{"compound": "CuCrTe2", "space_group": "P-3m1", "method": "vdW-DF-cx", "unit cell volume (Z = 1) [Å³]": 83.21}